{"compound": "monoclinic Cd2Zr3O8", "space_group": "C2/m", "system": "under uniaxial strain of -0.8% in the [001] direction", "method": "DFT-r2SCAN", "maximum distance from O to its first-shell neighbors [Å]": 2.369, "mean lateral strain ε_lat [%]": 0.253}